Computed values

r2SCAN+rVV10 predicts that TlCaAsO4·6H2O (space group Pmn21) has a unit cell volume of 523.0 Å³ and a number of formula units Z of 2.
DFT-PBE gives ZrAu2Zn (space group Fm-3m) a cell volume V (16 atoms) of 290.9 Å³.
r2SCAN+U predicts that Sr2FeO4 (space group Cmce) has a volume of the conventional unit cell of 370.7 Å³ and a number of formula units Z of 4.
revPBE+D3(BJ) gives HgCd5S3Se3 (space group Pm) a unit-cell volume (Z = 1) of 322.6 Å³.
DFT-r2SCAN gives YMn2PdO6 (space group Cmmm) a unit cell volume of 223.8 Å³, a number of atoms in the cell of 20 and a volume per atom of 11.19 Å³.
DFT-r2SCAN predicts that Pt3PdSe3Te (space group Pm) has a volume of the unit cell (8 atoms) of 183.3 Å³.
DFT-r2SCAN predicts that Cu6Th (space group Pnma) has a unit cell volume (28 atoms) of 408.0 Å³.
r2SCAN+rVV10 gives K2AuH (space group Cmcm) a conventional cell volume of 448.5 Å³ and a number of atoms in the cell of 16.
optB86b-vdW predicts that SnLiN (space group P63mc) has a volume of the unit cell of 90.78 Å³ and a number of formula units Z of 2.
r2SCAN+D4 predicts that NSF3 (space group Pnma) has a volume of the unit cell of 295.6 Å³ and a number of formula units Z of 4.
HSE06+D3(BJ) predicts that Te2O2SeS (space group Pm) has a unit cell volume of 109.9 Å³ and a number of formula units Z of 1.
DFT-r2SCAN predicts that Yb2CCl2 (space group P-3m1) has a volume of the conventional unit cell of 108.1 Å³ and a number of atoms in the cell of 5.
WC gives ZnBeS2 (space group P-4m2) a unit cell volume (4 atoms) of 66.57 Å³.
DFT-r2SCAN predicts that Al2BeSiAs4 (space group I-4) has a volume of the unit cell of 333.3 Å³ and a number of atoms in the cell of 16.
r2SCAN+rVV10 predicts that ε-iron oxyhydroxide has a volume of the conventional unit cell of 65.44 Å³, a number of atoms in the cell of 8 and a volume per atom of 8.180 Å³.
HSE06+D3 gives C6H6O4 (space group P21) a unit cell volume of 305.6 Å³, a number of formula units Z of 2 and a volume per atom of 9.549 Å³.
DFT-r2SCAN gives SnTaTi (space group I4/mmm) a unit cell volume (12 atoms) of 233.7 Å³.
SevenNet-0 (machine-learned potential) gives Hg3BeTe2S2 (space group Cmm2) a unit cell volume of 448.1 Å³ and a number of atoms in the cell of 16.
DFT-HSE06 gives K2AsF5 (space group I4mm) a cell volume V of 285.9 Å³ and a number of atoms in the cell of 16.
DFT (LDA) gives ordered Mg0.5Cd0.5SnO3 (space group Pm) a volume of the conventional unit cell (10 atoms) of 137.7 Å³.
DFT-r2SCAN predicts that HgCdS2 (space group Pmc21) has a unit cell volume of 205.8 Å³ and a number of formula units Z of 2.
r2SCAN+rVV10 predicts that PtZrHfTe4S2 (space group Cm) has a volume of the conventional unit cell of 494.4 Å³ and a number of atoms in the cell of 18.
PET-MAD-S 1.6+D3(BJ) (machine-learned potential) gives cubic SrZrO3 (space group Pm-3m) a unit cell volume (5 atoms) of 70.54 Å³ and a volume per atom of 14.11 Å³.
GFN1-xTB (tight binding) gives ordered W0.5Mo0.5SSe (space group P-6m2) a unit-cell volume of 109.2 Å³, a number of atoms in the cell of 6 and a volume per atom of 18.20 Å³.
DFT-r2SCAN gives Bi4Pb2Ni (space group I4/mmm) a unit cell volume of 947.8 Å³, a number of formula units Z of 4 and a volume per atom of 33.85 Å³.
DFT-r2SCAN gives Ni2Cr7Sb8 (space group P1) a cell volume (Z = 1) of 341.2 Å³.
PET-OMat-S (machine-learned potential) gives Mo2Ti (space group I4/mmm) a unit-cell volume of 95.06 Å³, a number of formula units Z of 2 and a volume per atom of 15.84 Å³.
DFT-r2SCAN gives PtHfSi (space group P-62m) a unit cell volume (Z = 3) of 144.5 Å³.
HSE06+D3(BJ) predicts that NbS2Br2 (space group P-1) has a volume of the unit cell (10 atoms) of 231.0 Å³.
r2SCAN+SOC predicts that AgCuPt3Ti (space group Pm) has a unit cell volume of 88.95 Å³ and a number of formula units Z of 1.
r2SCAN+U gives Rb2CoTe3O12 (space group P4332) a unit-cell volume (72 atoms) of 994.3 Å³.
r2SCAN+U predicts that CrTa2O6 (space group P21/c) has a unit cell volume (18 atoms) of 209.2 Å³.